Computed values

HSE06+D3 predicts that LiSi2P3 (#44) has a unit cell volume of 217.0 Å³ and a number of atoms in the cell of 12. r²SCAN+rVV10 gives Fr2MgSnTe4 (#70) a unit cell volume of 2840 Å³ and a number of formula units Z of 8. DFT-r2SCAN gives ZnF2·H2O (#63) a unit cell volume (24 atoms) of 211.0 Å³. DFT (LDA) gives Ba2OsO6 (P-3m1) a unit cell volume (9 atoms) of 120.5 Å³. SevenNet-0 (machine-learned potential) predicts that TaCo4Ti5 (#123) (remark: doubtful: it relaxed to a cell whose proportions differ from the given one's by over 8%) has a unit cell volume (10 atoms) of 141.3 Å³. r²SCAN+D3(BJ) predicts that BiNO2F6 (#65) (remark: doubtful: two programs disagree under rev-vdW-DF2) has a unit cell volume (20 atoms) of 272.0 Å³. DFT-r2SCAN gives Sr4Ag9In13 (#187) a unit cell volume of 640.4 Å³ and a number of atoms in the cell of 26. DFT-PBEsol gives TiNbAl4 (Amm2) a unit cell volume (12 atoms) of 189.0 Å³. PET-OMAD-S (machine-learned potential) gives Ti3InN (Pm-3m) a unit cell volume of 71.43 Å³ and a number of atoms in the cell of 5. DFT-PBE predicts that ZrTiN2 (P-3m1) has a unit cell volume of 45.03 Å³, a number of formula units Z of 1 and a volume per atom of 11.26 Å³. DFT-PBEsol gives In4NSb3 (#115) a unit cell volume (8 atoms) of 229.3 Å³ and a volume per atom of 28.67 Å³. SevenNet-l3i5 (machine-learned potential) gives VFeCoAl (#216) a unit cell volume (Z = 4) of 188.8 Å³. r²SCAN+rVV10 predicts that Rb2Sn2O3 (#221) has a unit cell volume of 635.9 Å³, a number of atoms in the cell of 28 and a volume per atom of 22.71 Å³. DFT-r2SCAN predicts that La2Pt4ZnAs3 (#115) has a unit cell volume of 195.1 Å³ and a number of formula units Z of 1. DFT-PBE predicts that MgPt2Al2 (#164) has a unit cell volume of 85.25 Å³ and a number of formula units Z of 1. PET-OMat-S (machine-learned potential) gives TiNbCo2Cu (#65) a unit cell volume (Z = 4) of 275.6 Å³ and a volume per atom of 13.78 Å³. DFT-PBEsol gives Hf3SiO8 (#10) a unit cell volume of 134.6 Å³ and a number of formula units Z of 1. PBE+SOC gives Cu4Br3Cl (P-43m) a unit cell volume of 180.2 Å³, a number of atoms in the cell of 8 and a volume per atom of 22.53 Å³. PBE+D3(BJ) gives InSbNP (#156) a unit cell volume (4 atoms) of 90.18 Å³. DFT-PBEsol predicts that Sb4Se3Te3 (#12) has a unit cell volume (20 atoms) of 578.4 Å³. PET-OMat-S (machine-learned potential) gives LaRu3SiSb (#187) a unit cell volume of 112.2 Å³ and a number of atoms in the cell of 6. DFT-PBEsol gives GaAlN2 (#156) a unit cell volume (8 atoms) of 87.32 Å³ and a volume per atom of 10.91 Å³. PET-MAD-S 1.6 (machine-learned potential) gives Cd2SSe (#166) a unit cell volume (hexagonal axes) of 516.5 Å³ and a number of formula units Z of 6. DFT-HSE06 predicts that Nb2Ti3Cu4 (#164) has a unit cell volume (9 atoms) of 135.5 Å³.